Simulation summary

1. V6NiRh5 in Immm: r2SCAN energy above hull 35 meV/atom, cohesive energy 5.36 eV/atom, states at Fermi level 0.75 per eV per atom, unenhanced Sommerfeld coefficient 21.2 mJ/(mol K²), density 9.20 g/cm³
2. Be6 Ir5 Li1 in Immm, No. 71: r2SCAN energy above hull 9 meV/atom, cohesive energy 5.55 eV/atom, states at Fermi level 0.30 per eV per atom, unenhanced Sommerfeld coefficient 8.4 mJ/(mol K²), density 13.25 g/cm³, formation energy with spin-orbit coupling -0.531 eV/atom
3. P1 Pt1 Sr1 in P2₁3, No. 198: r2SCAN energy above hull 0.0 meV/atom, cohesive energy 4.88 eV/atom, states at Fermi level 0.23 per eV per atom, unenhanced Sommerfeld coefficient 1.59 mJ/(mol K²), density 7.96 g/cm³, formation energy with spin-orbit coupling -1.244 eV/atom
4. Y3PdAgAuIn3 in P-6: r2SCAN energy above hull 0.0 meV/atom, cohesive energy 4.10 eV/atom, states at Fermi level 0.37 per eV per atom, unenhanced Sommerfeld coefficient 7.83 mJ/(mol K²), density 8.39 g/cm³, formation energy with spin-orbit coupling -0.786 eV/atom
5. Ti4Rh5In in P4/mmm: r2SCAN energy above hull 29 meV/atom, cohesive energy 5.60 eV/atom, states at Fermi level 0.98 per eV per atom, unenhanced Sommerfeld coefficient 23.0 mJ/(mol K²), density 9.01 g/cm³
6. Bi1 Ga3 In3 in R3̄, No. 148: r2SCAN energy above hull 118 meV/atom, cohesive energy 2.48 eV/atom, states at Fermi level 0.42 per eV per atom, unenhanced Sommerfeld coefficient 6.86 mJ/(mol K²), density 7.46 g/cm³, formation energy with spin-orbit coupling 0.096 eV/atom
7. Mg15In in P-6m2: r2SCAN energy above hull 3 meV/atom, cohesive energy 1.78 eV/atom, states at Fermi level 0.36 per eV per atom, unenhanced Sommerfeld coefficient 13.6 mJ/(mol K²), density 2.21 g/cm³
8. ScRuCuAl in Pmmm: r2SCAN energy above hull 60 meV/atom, cohesive energy 4.96 eV/atom, states at Fermi level 0.48 per eV per atom, unenhanced Sommerfeld coefficient 4.52 mJ/(mol K²), density 6.67 g/cm³